r2SCAN+U run on trisodium hexafluorochromate (space group No. 225) finished: conventional cell volume = 524.4 Å³, number of formula units Z = 4
r2SCAN+rVV10 run on Na4AgBr5 (space group No. 166) finished: volume of the conventional unit cell (hexagonal axes) = 756.3 Å³, number of formula units Z = 3
PET-OMAD-S (machine-learned potential) run on Sr3PdAs4 (space group No. 71) finished: conventional cell volume = 421.9 Å³, number of formula units Z = 2, volume per atom = 26.37 Å³
PET-MAD-S 1.6+D3(BJ) (machine-learned potential) run on Ag2Al2TeSe3 (space group No. 5) finished: unit cell volume = 409.0 Å³, number of atoms in the cell = 16, volume per atom = 25.56 Å³
r2SCAN run on Lu3NiRh2 (space group No. 123) finished: unit cell volume (Z = 1) = 109.3 Å³, volume per atom = 18.22 Å³
HISS run on MgLaAg2Hg2 (space group P-3m1) finished: unit-cell volume = 141.3 Å³, number of formula units Z = 1
HSE06 run on Sc4AsSe4 (space group C2/m) finished: cell volume (18 atoms) = 401.6 Å³, volume per atom = 22.31 Å³
r2SCAN run on Rh2SiAs (space group No. 26) finished: unit cell volume = 117.8 Å³, number of formula units Z = 2
r2SCAN run on TaNbP2O10 (space group Pm) finished: cell volume (14 atoms) = 179.9 Å³, volume per atom = 12.85 Å³
BEEF-vdW run on tetradymite-type Sb2Te2Se finished: unit cell volume (hexagonal axes, Z = 3) = 505.7 Å³
r2SCAN run on BeThN2 (space group No. 62) finished: cell volume V (16 atoms) = 193.0 Å³, volume per atom = 12.06 Å³
PBEsol run on Ba2GaFe3O8 (space group No. 143) (remark: not the ground state) finished: volume of the conventional unit cell = 224.0 Å³, number of atoms in the cell = 14
AM05 run on PtAu2In (space group I-4m2) finished: unit-cell volume = 138.3 Å³, number of atoms in the cell = 8, volume per atom = 17.29 Å³
PET-MAD-S 1.6 (machine-learned potential) run on tin(IV) oxide (space group No. 61) finished: unit cell volume (24 atoms) = 303.8 Å³
PET-OMAD-S (machine-learned potential) run on TeSe2 (space group No. 1) finished: volume of the unit cell = 78.06 Å³, number of formula units Z = 1
r2SCAN run on Ti3C2As (space group No. 164) finished: volume of the conventional unit cell = 73.62 Å³, number of formula units Z = 1, volume per atom = 12.27 Å³
EAM (force field) run on Cu3Au-type AuAg3 finished: unit cell volume = 67.25 Å³, number of formula units Z = 1
HSE06 run on B3 zinc monoxide finished: unit cell volume (Z = 4) = 95.44 Å³
r2SCAN run on Cs2AgF5 (space group P4/mmm) finished: cell volume (8 atoms) = 180.7 Å³, volume per atom = 22.59 Å³
r2SCAN+rVV10 run on C12H12CuN4O4 (space group No. 15) finished: volume of the conventional unit cell = 1234 Å³, number of atoms in the cell = 132
PET-MAD-S 1.6 (machine-learned potential) run on trimagnesium diphosphide (space group No. 224) finished: volume of the unit cell (10 atoms) = 215.0 Å³, volume per atom = 21.50 Å³
rVV10 run on nitrogen(IV) oxide (space group No. 2) finished: cell volume V = 77.90 Å³, number of atoms in the cell = 6
PBEsol run on VRuCoGa (space group F-43m) finished: volume of the conventional unit cell (16 atoms) = 197.9 Å³, volume per atom = 12.37 Å³
r2SCAN+rVV10 run on Zn2(O2)F4 (space group No. 8) finished: conventional cell volume (16 atoms) = 202.2 Å³